DFT results

r2SCAN with HSE06 band edges gives antisite lanthanum on the scandium sublattice in orthorhombic perovskite LaScO$_3$ a unpaired electrons (charge +1) of 1 and a unpaired electrons (charge 0) of 0.00.
r2SCAN with HSE06 band edges predicts that Cu on Hf's site in Cu2HfTe2S (C2/m) (remark: further charges may be stable) has a unpaired electrons (charge -1) of 0.00 and a unpaired electrons (charge -2) of 1.
r2SCAN+rVV10 with HSE06 band edges predicts that antisite cadmium on the tellurium sublattice in ordered Mg$_{0.75}$Cd$_{0.25}$Te (P$\bar{4}$m2) (Wyckoff site 2g, x = 0, y = 0.5, z = 0.63) has a unpaired electrons (charge +2) of 0.00, a unpaired electrons (charge +1) of 1, a unpaired electrons (charge 0) of 0.00, a unpaired electrons (charge -1) of 1 and a unpaired electrons (charge -2) of 0.00.
r2SCAN with HSE06 band edges gives interstitial hydrogen in Mo1 O4 Sr1 (P2$_1$/c) a unpaired electrons (charge +1) of 0.00, a unpaired electrons (charge 0) of 1 and a unpaired electrons (charge -1) of 0.00.
r2SCAN with HSE06 band edges predicts that a missing lanthanum atom in double perovskite La$_2$MgTiO$_6$ (remark: further charges may be stable) has a unpaired electrons (charge +2) of 1, a unpaired electrons (charge +1) of 0.00, a unpaired electrons (charge -2) of 1 and a unpaired electrons (charge -3) of 0.00.
r2SCAN with HSE06 band edges predicts that O on F's site in CaIn2F8 (C2/m) (site 8j at 0.14 0.19 0.32) (remark: further charges may be stable) has a unpaired electrons (charge +3) of 0.00, a unpaired electrons (charge +2) of 1, a unpaired electrons (charge +1) of 0.00, a unpaired electrons (charge 0) of 1 and a unpaired electrons (charge -1) of 0.00.
r2SCAN with HSE06 band edges predicts that a tellurium atom occupying an antimony lattice site in La3 O3 Sb1 (C2/m) has a unpaired electrons (charge +1) of 0.00, a unpaired electrons (charge 0) of 1 and a unpaired electrons (charge -1) of 0.00.
r2SCAN with HSE06 band edges gives a missing lanthanum atom in La4 O7 Se3 Si2 (I4$_1$/amd) (Wyckoff position 16h (0, 0.01, 0.33)) (remark: further charges may be stable) a unpaired electrons (charge +1) of 0.00, a unpaired electrons (charge -2) of 1 and a unpaired electrons (charge -3) of 0.00.
r2SCAN with HSE06 band edges gives antisite germanium on the cadmium sublattice in CdGeP$_2$ chalcopyrite a unpaired electrons (charge +2) of 0.00, a unpaired electrons (charge +1) of 1 and a unpaired electrons (charge 0) of 0.00.
r2SCAN with HSE06 band edges gives a missing oxygen atom in Mg1 O3 Se1 (Pnma) (on the 8d position, fractional coordinates 0.18, 0.08, 0.36) (remark: further charges may be stable) a unpaired electrons (charge +2) of 0.00, a unpaired electrons (charge +1) of 1 and a unpaired electrons (charge 0) of 0.00.
r2SCAN with HSE06 band edges predicts that a molybdenum atom occupying a vanadium lattice site in Ca1 O8 V2 Zr1 (I$\bar{4}$m2) (site 2b, x/a = 0, y/b = 0, z/c = 0.5) (remark: further charges may be stable) has a unpaired electrons (charge +1) of 0.00 and a unpaired electrons (charge 0) of 1.
r2SCAN with HSE06 band edges gives a missing calcium atom in Ca4 Ge1 N4 (P2$_1$/c) (4e (0.35, 0.66, 0.23)) a unpaired electrons (charge +1) of 1, a unpaired electrons (charge -1) of 1 and a unpaired electrons (charge -2) of 0.00.
r2SCAN with HSE06 band edges predicts that a missing magnesium atom in Ga1 Mg2 N4 P1 (Pmn2$_1$) has a unpaired electrons (charge +4) of 0.00, a unpaired electrons (charge -1) of 1 and a unpaired electrons (charge -2) of 0.00.
r2SCAN+rVV10 with HSE06 band edges gives interstitial B in Bi3B5O12 (Pnma) a unpaired electrons (charge +3) of 0.00 and a unpaired electrons (charge +2) of 1.
r2SCAN with HSE06 band edges predicts that a chlorine atom occupying an oxygen lattice site in Hf3 N2 O3 (Cm) (Wyckoff site 2a, x = 0.81, y = 0, z = 0.32) has a unpaired electrons (charge +1) of 0.00, a unpaired electrons (charge 0) of 1 and a unpaired electrons (charge -1) of 0.00.
r2SCAN with HSE06 band edges predicts that a missing nitrogen atom in La3 N1 O1 S2 (C2/m) (remark: further charges may be stable) has a unpaired electrons (charge +3) of 0.00, a unpaired electrons (charge +2) of 1 and a unpaired electrons (charge +1) of 0.00.